{"formula": "Te3SeO8", "sg": "P-1", "xc": "HSE06+D3", "unit cell volume (24 atoms) [Å³]": 345.1}